PtPd3Ca2Sb4 (space group P-4m2) was studied in DFT-r2SCAN, where its total DOS at the Fermi energy calculated with SOC equals 0.41 per eV per atom. Ba4SrTe5 (space group I4/mmm) was studied in r2SCAN+rVV10, where its stiffness coefficient c11 equals 57.2 GPa, its stiffness coefficient c12 equals 32.5 GPa, its stiffness coefficient c13 equals 9.2 GPa, its stiffness coefficient c33 equals 80.9 GPa, its stiffness coefficient c44 equals 12.4 GPa and its stiffness coefficient c66 equals 35.7 GPa. Cu4TiSe4 (space group I-42m) was studied in DFT-r2SCAN, where its highest polar longitudinal optical phonon frequency equals 339 1/cm. Within r2SCAN+rVV10, C13H21NaO4 (space group P1) is found to have a stiffness coefficient c44 of 7.5 GPa, a stiffness coefficient c55 of 3.7 GPa, a stiffness coefficient c66 of 4.3 GPa, a stiffness coefficient c14 of 0.2 GPa, a stiffness coefficient c15 of 0.3 GPa and a stiffness coefficient c16 of 0.3 GPa. Au2GeP2 (space group C2/m) was studied in DFT-r2SCAN, where its occupation n_3p per P atom equals 3.6 and its normalized first moment of the occupied P 3p projected density of states about EF equals -4.28 eV. Ag3SO4F (space group P-43m) was studied in r2SCAN + SOC (remark: The undoped crystal's own electrons and holes change the coefficient by 10 μV/K or more up to 10¹⁸ per cm³ at 900 K, and the second set's often at heavier doping and lower temperature too. Those values hang on the gap, and on giving electrons and holes the same relaxation time. r2SCAN usually makes a gap too narrow. HSE06 gives these bands a gap of 2.55 eV), where its intrinsic thermopower at 900 K with a scattering rate proportional to the density of states equals -665 μV/K. InCo4Dy7Ge12 (space group P4/m) was studied in DFT-r2SCAN, where its occupation n_5d per Dy atom equals 2.3, its normalized first moment of the occupied Dy 5d projected density of states about EF equals -2.82 eV, its occupation n_3d per Co atom equals 8.0, its normalized first moment of the occupied Co 3d projected density of states about EF equals -1.75 eV, its occupation n_5s per In atom equals 1.1 and its normalized first moment of the occupied In 5s projected density of states about EF equals -6.13 eV. Measurements on BaTa2O6 (hexagonal, P6/mmm) find a density of 7.65 g/cm³ (experimental density). Within DFT-r2SCAN, BaTa2O6 (space group P4/mmm) is found to have an energy above the hull (EAH) of 56 meV/atom, an E_coh of 7.12 eV per atom, a crystal density of 7.77 g/cm3 and a SOC-corrected formation energy of -3.223 eV per atom. Within PBEsol + SOC, zirconium triiodide (ZrI3) (space group P63/mcm) is found to have a superconducting gap Δ of 0.039 meV, a relative spread of the superconducting gap of 200 %, a London magnetic penetration depth of 110 nm, a coherence length of 1400 nm, an electronic specific heat coefficient γ including electron-phonon enhancement of 7.0 mJ/(K² mol of formula units) and a sum of the spin-up and spin-down DOS at the Fermi energy of 0.51 per eV per atom. Within DFT-r2SCAN, Hf6ZnAl (space group P4/mmm) is found to have an electric field gradient (EFG) Vzz at zinc nuclei of 0.34 ×10²¹ V/m², a zinc electric field gradient (EFG) asymmetry parameter of 0.00, an absolute value of eQV_zz/h at the zinc nucleus of 1.00 MHz, a highest ν_NQR(Zn) of 0.300 MHz, an electric field gradient (EFG) Vzz at aluminum nuclei of -0.08 ×10²¹ V/m² and an aluminum electric field gradient (EFG) asymmetry parameter of 0.00. Co2Zr9P4 (space group P4/mbm) was studied in DFT-r2SCAN, where its heat of formation equals -1.02 eV per atom. Within DFT-r2SCAN, Rh4HfCa3 (space group P4/mmm) is found to have a heat of formation of -0.53 eV per atom. The (101) surface of LiEr4Ge4 (space group Pnma) was studied in DFT-r2SCAN, where its surface formation energy equals 1.25 J/m^2. Ti4NiMgN6 (space group C2/m) (double counting: fixed, bands: pbesol, kelvin: 600) was studied in PBEsol+DMFT at 600 K with a fixed double counting, where its percentage of magnetic-ion-derived states at the poorer edge of the DMFT gap Eg, reported as 0 if Eg is zero or set by a wide band equals 0.00 %. SnTiZn2N4 (space group Pmn21) was studied in DFT-r2SCAN, where its crystal density equals 5.77 g/cm3, its ΔE vs. competing phases equals 14 meV/atom and its E_coh equals 4.30 eV per atom. Within HSE06 + SOC, p-type carriers in MgSr2TeO6 (space group C2/m) is found to have a Seebeck coefficient (1e+18 cm⁻³ doping, 600 K) of 791 μV/K, a Seebeck coefficient (1e+19 cm⁻³ doping, 600 K) of 593 μV/K, a Seebeck coefficient (1e+20 cm⁻³ doping, 600 K) of 395 μV/K and a Seebeck coefficient (1e+21 cm⁻³ doping, 600 K) of 202 μV/K.